DFT results

Formula; Symmetry; Theory; Remark; net magnetic moment μ [μB per atom]
thallium tin oxide (Tl4SnO4); #88; r2SCAN; -; 0.00
uranium titanium oxide (UTiO5); #57; HSE06+D3; -; 0.00
K2SnSe3; P21/c; r2SCAN+rVV10; -; 0.00
Heusler AlZrCu2; -; PBE; -; 0.00
cadmium gallium aluminum telluride (CdGaAlTe4); #20; r2SCAN+rVV10; -; 0.00
iron aluminum boride (Fe8Al3B6); #65; r2SCAN; -; 0.85
cesium nickel oxide (CsNiO3); #194; r2SCAN; -; 0.20
α-sodium disulfide; -; r2SCAN; -; 0.00
lithium indium fluoride (LiInF4); #60; r2SCAN+rVV10; -; 0.00
nickel niobium sulfide (NiNbS2); #186; r2SCAN; the magnetic order is undecided; 0.09
rock-salt palladium hydride; -; r2SCAN; -; 0.00
CrHg3Se2F6; #164; r2SCAN+U+rVV10; the magnetic order is undecided; 0.17